Calculated properties

We ran r2SCAN on orthorhombic TiWP2 (Imm2, #44) and found that its shear modulus is 120 GPa, its Young's modulus is 300 GPa, its Poisson ratio is 0.25, its density is 8.29 g/cm³, its hydrostatic bulk modulus is 194 GPa and its universal anisotropy index is 0.37.
We ran r2SCAN on cubic Sc4Pd7Ge6 (Im-3m, #229) and found that its shear modulus is 54 GPa and its Young's modulus is 143 GPa.
We ran r2SCAN+rVV10 on trigonal BiSbTe2 (P3m1, #156) and found that its shear modulus is 16.0 GPa, its Young's modulus is 40.5 GPa, its Poisson ratio is 0.27, its density is 7.08 g/cm³, its hydrostatic bulk modulus is 27.8 GPa and its universal anisotropy index is 0.29.
When hexagonal Sr5In5Sn (P-6m2, #187) is calculated with r2SCAN, the shear modulus is 16.3 GPa, the Young's modulus is 42.1 GPa, the Poisson ratio is 0.30, the density is 5.21 g/cm³, the hydrostatic bulk modulus is 34.3 GPa and the universal anisotropy index is 0.03.